formula & space group & system & functional & remark & result \\
\hline
Cs$_2$RbCd$_2$Cl$_7$ & I4/mmm & - & DFT-HSE06 & - & calculated direct gap E$_g$^dir 4.47 eV; calculated E$_g$ (with SOC) 3.88 eV \\
GePN$_3$ & P2$_1$ & - & DFT-r2SCAN & - & modulus of elasticity in shear 94.5 GPa; Young's modulus 225 GPa; Poisson's ratio 0.19; crystal density 4.05 g/cm^3; inverse volume compressibility 117 GPa; universal anisotropy factor A$_U$ 0.61 \\
Sr$_2$CuAu$_4$Sn$_3$ & P$\bar{4}$m2 & - & DFT-r2SCAN & - & n(Cu 3d) per atom summed over filled states 9.8; copper 3d band centre (filled states only, Fermi level at zero) -2.26 eV; n(Au 5d) per atom summed over filled states 9.7; gold 5d band centre (filled states only, Fermi level at zero) -4.98 eV; n(Sn 5s) per atom summed over filled states 1.6; tin 5s band centre (filled states only, Fermi level at zero) -7.60 eV \\
MgTi4N5 & I4/m & - & DFT-r2SCAN & - & formation energy -1.82 eV per atom \\
Mo3Fe & Cmmm & - & DFT-r2SCAN & - & intensity reflection coefficient at 450 nm 57 %; intensity reflection coefficient at 550 nm 60 %; intensity reflection coefficient at 633 nm 63 %; intensity reflection coefficient at 650 nm 63 % \\
CoSn-type NiIn & - & - & DFT-r2SCAN & - & Ni root mean square displacement (1D RMSD) at 0 K 0.042 angstrom; In root mean square displacement (1D RMSD) at 0 K 0.038 angstrom \\
CaCu4In & F-43m & - & DFT-r2SCAN & - & Drude plasma frequency 5.1 eV; Fermi-surface rms of the electron group velocity 0.57 ×10⁶ m/s; ω$_{log}$ 14 meV; ħω̄_2 17 meV; Eliashberg function moment 2∫ω α²F(ω) dω 100 meV²; median phonon energy weighted by α²F(ω)/ω 14 meV \\
NbCoNiRh & Pmmm & - & r²SCAN+SOC & - & spin part of the magnetisation 0.19 T \\
C11H11BrN2O2S & P-1 & - & r²SCAN+rVV10 & - & d$_{NN}$(H–N) 1.01 angstrom; d$_{NN}$(C–H) 1.08 angstrom; d$_{NN}$(C–N) 1.32 angstrom; d$_{NN}$(C–O) 1.35 angstrom; minimum C–C interatomic distance 1.37 angstrom; d$_{NN}$(C–S) 1.74 angstrom \\
Ti$_6$Ga$_2$O & P$\bar{3}$m1 & - & DFT-r2SCAN & - & net magnetization 0.00 Bohr magnetons per atom \\
MgTi23O40 & Cm & - & r²SCAN+U & - & hole effective mass m$_h$* at 7° from the (001) normal 46 m₀ \\
Ba5Gd8Zn4O21 & I4/m & - & DFT-r2SCAN & - & n(Zn 3d) per atom summed over filled states 9.9; normalized first moment of the occupied Zn 3d projected density of states about the VBM -4.98 eV; n(O 2p) per atom summed over filled states 5.1; normalized first moment of the occupied O 2p projected density of states about the VBM -1.93 eV \\
Zn$_3$HgS$_4$ & Pmm2 & - & DFT-r2SCAN & - & formation energy -0.77 eV per atom \\
thallium cobaltinitrite (Tl$_3$Co(NO$_2$)$_6$) & Fm$\bar{3}$ & - & r²SCAN+U & - & electron effective mass m$_n$* (density of states) 6.1 m₀; N$_c$ at 300 K 3.8e+20 per cm³; energy of the next conduction band above the lowest one 0.00 eV; hole effective mass m$_h$* 0.99 m₀; density of states effective mass of holes 2.5 m₀; effective density of states at the valence band edge at 300 K 9.7e+19 per cm³ \\
Pb2ZnO2Cl2 & C2/m & - & vdW-DF-cx & doubtful: it includes the strain energy of another functional's geometry & formation energy -1.45 eV per atom \\
FeNi$_9$Zn$_2$ & P4/mmm & P = 5 GPa & DFT-r2SCAN & - & cell length a 3.501 angstrom; unit cell dimension c 10.48 angstrom; crystal density 9.241 g/cm^3; mean nearest-neighbour (NN) spacing 2.462 angstrom; shortest center-to-vertex distance in the Zn coordination polyhedron 2.475 angstrom; distance from Zn to its farthest first-shell neighbor 2.496 angstrom \\